DFT results

| compound | space group | method | result |
|---|---|---|---|
| tetragonal SnIn<sub>4</sub>ZrMg<sub>2</sub> | I4/mmm | r2SCAN | field gradient Vzz (Sn) 2.19 ×10²¹ V/m²; field gradient's asymmetry (Sn) 0.00 |
| NiGeSe | P21/c | r2SCAN | field gradient Vzz (Ni) -0.71 ×10²¹ V/m²; field gradient's asymmetry (Ni) 0.56; quadrupole coupling size (Ni) 2.78 MHz; highest NQR line (Ni) 1.46 MHz; field gradient Vzz (Ge) 10.7 ×10²¹ V/m²; field gradient's asymmetry (Ge) 0.44 |
| monoclinic NbInSr<sub>2</sub>O<sub>6</sub> | P2<sub>1</sub>/c | r2SCAN | field gradient Vzz (Sr) -4.28 ×10²¹ V/m²; field gradient's asymmetry (Sr) 0.57; quadrupole coupling size (Sr) 31.6 MHz; highest NQR line (Sr) 5.13 MHz; field gradient Vzz (In) 0.90 ×10²¹ V/m²; field gradient's asymmetry (In) 0.40 |
| Sr2YZn6 | P6/mmm | r2SCAN | field gradient Vzz (Sr) -1.43 ×10²¹ V/m²; field gradient's asymmetry (Sr) 0.00; quadrupole coupling size (Sr) 10.6 MHz; highest NQR line (Sr) 1.76 MHz; field gradient Vzz (Y) -3.19 ×10²¹ V/m²; field gradient's asymmetry (Y) 0.00 |
| tetragonal Ir<sub>3</sub>MnZr<sub>2</sub>Si<sub>4</sub> | P-4m2 | r2SCAN | field gradient Vzz (Zr) 5.73 ×10²¹ V/m²; field gradient's asymmetry (Zr) 0.07; quadrupole coupling size (Zr) 24.4 MHz; highest NQR line (Zr) 7.31 MHz |
| triclinic ZnCaSi<sub>3</sub>O<sub>8</sub> | P-1 | r2SCAN | field gradient Vzz (Ca) 4.10 ×10²¹ V/m²; field gradient's asymmetry (Ca) 0.81; quadrupole coupling size (Ca) 4.04 MHz; highest NQR line (Ca) 0.805 MHz; field gradient Vzz (Zn) 5.42 ×10²¹ V/m²; field gradient's asymmetry (Zn) 0.86 |
| monoclinic C<sub>16</sub>H<sub>14</sub>N<sub>2</sub>O<sub>4</sub>Pb | C2/c | r2SCAN+rVV10 | field gradient Vzz (N) -7.62 ×10²¹ V/m²; field gradient's asymmetry (N) 0.16; quadrupole coupling size (N) 3.77 MHz; highest NQR line (N) 2.97 MHz; field gradient Vzz (Pb) 17.5 ×10²¹ V/m²; field gradient's asymmetry (Pb) 0.92 |
| triclinic C<sub>13</sub>H<sub>10</sub>CdFNO<sub>5</sub> | P-1 | r2SCAN+rVV10 | field gradient Vzz (N) -6.72 ×10²¹ V/m²; field gradient's asymmetry (N) 0.13; quadrupole coupling size (N) 3.32 MHz; highest NQR line (N) 2.60 MHz; field gradient Vzz (Cd) -11.2 ×10²¹ V/m²; field gradient's asymmetry (Cd) 0.21 |